Simulation summary

| Compound | Space group | Functional | Spectral reflectance R(λ) at 450 nm [%] | Spectral reflectance R(λ) at 550 nm [%] | Spectral reflectance R(λ) at 633 nm [%] | Spectral reflectance R(λ) at 650 nm [%] |
|---|---|---|---|---|---|---|
| Cu4Li3F12 | Im-3 | DFT-r2SCAN | 2 | 4 | 1 | 0.0 |